Formula & Space group & Theory & Result \\
\hline
GaIrLa & Pnma & r2SCAN & volume of the unit cell 250.0 Å³; number of formula units Z 4 \\
Nb5W3C8 & I4/mmm & PBEsol & unit cell volume (Z = 2) 342.3 Å³; volume per atom 10.70 Å³ \\
CaAg4Sb2 & R-3m & PET-OMat-S (machine-learned potential) & volume of the conventional unit cell (hexagonal axes, 21 atoms) 477.7 Å³; volume per atom 22.75 Å³ \\
GaInBP3 & Cm & PBEsol & unit cell volume 219.3 Å³; number of formula units Z 2; volume per atom 18.27 Å³ \\